* SnBSe$_3$ (P1): r²SCAN+rVV10 and r²SCAN centre of the most intense infrared absorption band 544 cm-1, integrated intensity of the strongest infrared absorption band 148 km/mol, ΣI_IR 1114 km/mol, ω$_{LO}$,max 649 cm-1